{"formula": "Ba2Sr2P2O", "sg": "I4/mmm", "xc": "HSE06 with spin–orbit coupling", "undoped conductivity σ divided by scattering time τ at 600 K [×10¹⁸ per Ω m s]": 3.2e-05, "undoped conductivity σ divided by scattering time τ at 900 K [×10¹⁸ per Ω m s]": 0.0030}
{"formula": "Au3SnP7", "sg": "P2_1/m", "xc": "HSE06 with spin–orbit coupling", "undoped conductivity σ divided by scattering time τ at 300 K [×10¹⁸ per Ω m s]": 0.00030, "undoped conductivity σ divided by scattering time τ at 600 K [×10¹⁸ per Ω m s]": 0.073, "undoped conductivity σ divided by scattering time τ at 900 K [×10¹⁸ per Ω m s]": 0.56}
{"formula": "ZrSe5", "sg": "Cmcm", "xc": "HSE06 with spin–orbit coupling", "intrinsic σ/τ along c at 300 K [×10¹⁸ per Ω m s]": 0.19, "intrinsic σ/τ along c at 600 K [×10¹⁸ per Ω m s]": 2.6, "intrinsic σ/τ along c at 900 K [×10¹⁸ per Ω m s]": 7.2}
{"formula": "TlAgI2", "sg": "I4/mcm", "xc": "r2SCAN with spin–orbit coupling", "undoped electrical conductivity over relaxation time along the a axis at 900 K [×10¹⁸ per Ω m s]": 0.00055, "intrinsic σ/τ along c at 900 K [×10¹⁸ per Ω m s]": 0.0010}